DFT results

crystal, symmetry, theory, energy above the hull (EAH) [meV/atom], E_coh per atom [eV/atom], N(EF) [per eV per atom], unenhanced Sommerfeld coefficient γ [mJ/(mol K²)], ρ [g/cm^3], heat of formation with spin-orbit effects included [eV/atom]
La₄PtSn₈ intermetallic, "Pmm2, No. 25", r2SCAN, 22, 4.43, 0.36, 10.9, 7.57, -0.773